Ba₆Zn₂Ga [Immm]
functional: DFT-r2SCAN
n(Ga 4p) per atom summed over filled states: 3.3
DOS-weighted average of E − EF over occupied Ga 4p states: -0.77 eV

Si₂N₂O (010) [Cmc2₁] grown on WSe₂ (0001) [P6₃/mmc]
functional: r2SCAN+rVV10
interfacial work of separation: 0.28 J m⁻²
d_min (film–substrate): 3.14 Å
interfacial dipole: 0.26 eV